Calculated properties

- half-Heusler DyPtSb, Va_Dy, in the growth that favours it most: r2SCAN with HSE06 band edges defect formation energy E^f for a mid-gap Fermi level 1.21 eV
- KNaSe in P4/nmm: r2SCAN+D4 conduction-band effective mass 0.27 m_e
- LiFe2F6 in P42/mnm: r2SCAN+U average Bader volume of Li 2.9 Å^3, average Bader volume of Fe 8.2 Å^3, average Bader volume of F 13.3 Å^3
- 1T-PtS2 in P-3m1, interstitial Pt, in the growth that favours it most: r2SCAN+rVV10 with HSE06 band edges defect formation energy E^f for a mid-gap Fermi level 2.62 eV
- HgLi3Sb4Sr2 in P-4m2: r2SCAN+rVV10 E_form -0.81 eV atom⁻¹
- CrB-type SiY: HSE06 (remark: without LO-TO splitting) top zone-centre optical mode 349 cm⁻¹
- ordered Hg0.5Cd0.5O in R-3m, hole trapped by its own lattice distortion: r2SCAN (remark: no self-trapped carrier was found) self-trapping energy 0.00 eV
- AgCl4Cs2Li in P4mm: r2SCAN+rVV10 energy above the hull (EAH) 9 meV atom⁻¹, cohesion energy 3.32 eV atom⁻¹, calculated density 3.71 g/cm3
- BiO3Rh in R3c, at 600 K: r2SCAN intragrain lattice thermal conductivity along a for a grain size of 100 nm 3.3 W/(m·K), intragrain lattice thermal conductivity along b for a grain size of 100 nm 3.3 W/(m·K), intragranular κ_lat along the c axis (grain size 100 nm) 3.1 W/(m·K)
- FLaSe2 in Imma: r2SCAN average La Bader charge 2.07 e, average Se Bader charge -0.63 e, average F Bader charge -0.81 e
- AlCuPd2 in Cmmm: r2SCAN lattice parameter a 5.649 angstrom, unit cell dimension b 6.700 angstrom, lattice parameter c 2.880 angstrom, calculated density 9.244 g/cm3, average nearest-neighbour interatomic distance 2.622 angstrom
- Au5Ag2 in C2/c, (001) surface, 14.9 Å film: r2SCAN WF 4.68 eV
- ordered RbLiTe0.5Se0.5 in Imma: WC (remark: doubtful) mh* (harmonic average over directions) 0.845 m_e
- Al2GeO in I-42d: MVS density of states within about 0.2 eV of the Fermi energy 0.040 states/eV per atom
- chalcopyrite As2MgSi: DD-RSH-CAM with spin-orbit coupling offset of the lowest direct gap above the band gap calculated with DD-RSH-CAM 0.00 eV
- O6SiZr2 in P-1: r2SCAN volume 10.7 Å³ per atom
- AuO2Sr in C2/m: HSE06 theoretical smallest direct gap 3.14 eV, calculated density 8.29 g/cm3
- half-Heusler BiDyNi: r2SCAN+SOC (remark: The undoped crystal's own electrons and holes change the coefficient by 10 μV/K or more up to 10¹⁸ per cm³ at 300 K, up to 10¹⁹ at 600 K and up to 10²⁰ at 900 K, and the second set's often at heavier doping and lower temperature too. Those values, of which some even have their sign reversed, hang on the gap, and on giving electrons and holes the same relaxation time. In the DFT code and without spin-orbit coupling, HSE06 gives these bands a gap of 0.31 eV) relaxation-time-normalized electrical conductivity of the undoped crystal at room temperature 0.030 ×10¹⁸ per Ω m s, relaxation-time-normalized electrical conductivity of the undoped crystal at 600 K 0.92 ×10¹⁸ per Ω m s, relaxation-time-normalized electrical conductivity of the undoped crystal at 900 K 3.6 ×10¹⁸ per Ω m s
- GePTe2Y4 in P2/m: r2SCAN+rVV10 average Bader volume of Y 16.2 Å^3, average Bader volume of Ge 34.8 Å^3, average Bader volume of P 32.5 Å^3, average Bader volume of Te 39.9 Å^3
- In6Se3S2 in R-3m, at 300 K: r2SCAN+rVV10 phonon frequency at which cumulative κ_lat reaches 50% of the total 39 cm⁻¹, phonon frequency at which cumulative κ_lat reaches 90% of the total 105 cm⁻¹
- Ga2MgTe4 in I-4: HSE06 theoretical band gap Eg 2.18 eV
- Te3Ti2 in R-3c: r2SCAN+rVV10 Ti local moment 0.95 μ_B, Te local moment -0.10 μ_B
- Pm-3m SrTl(100) on I-42m Cu2CdGeTe4(001): r2SCAN+rVV10 smallest cross-interface atomic separation 3.23 angstrom, interface dipole -1.48 eV
- Ca2Mn3CuGe4 in P-4m2: r2SCAN+SOC Cu orbital moment for magnetization along the c axis 0.004 μ_B, orbital moment μL of Cu for spins parallel to the a axis 0.002 μ_B
- In2As2STe5 in R3m: LDA wavenumber of the lowest-lying optical phonon at the Brillouin zone centre (negative if imaginary) 22.00 cm⁻¹
- NaO8Ru3 in P-3m1: HSE06 theoretical band gap Eg 0.91 eV
- BiNiO3 in P21/m, neutral Ni vacancy, site 2d at 0.5 0 0.5, Ni-rich: r2SCAN+U formation energy 2.99 eV
- MnRh2Sc in Fm-3m: r2SCAN lightness (L*) 78, CIELAB a* 5, b* value 7, chroma (C*ab) 9
- MgNiPt4Zn4 in P-1: r2SCAN shear modulus μ 66 GPa, elastic modulus 177 GPa
- BaGeB2Se6 in P1: r2SCAN (remark: signs depend on the cell's orientation) SHG coefficient d22 -50.5 pm/V, SHG coefficient d13 30.3 pm/V, SHG coefficient d11 -24.5 pm/V, SHG coefficient d16 18.9 pm/V, SHG coefficient d12 -10.0 pm/V, SHG coefficient d23 9.51 pm/V
- NdPdSb2 in P4/nmm: r2SCAN average Nd Bader charge 1.56 e, average Pd Bader charge -0.60 e, average Sb Bader charge -0.48 e
- AgMg8Zn2 (100) surface in C2/m, terminated by Mg over Ag: r2SCAN WF 3.67 eV